DFT results

Ge$_{34}$As$_{32}$Te$_{34}$ glass by r2SCAN+rVV10 (remark: a learned potential made the glass; this method failed its lab check; its conductivities tend to be low) -> Allen–Feldman κ at 100 K 0.142 W m⁻¹ K⁻¹, Allen–Feldman κ at 150 K 0.150 W m⁻¹ K⁻¹, Allen–Feldman κ at 200 K 0.153 W m⁻¹ K⁻¹, Allen–Feldman κ at 250 K 0.155 W m⁻¹ K⁻¹, Allen–Feldman κ at 400 K 0.157 W m⁻¹ K⁻¹, Allen–Feldman κ at 500 K 0.157 W m⁻¹ K⁻¹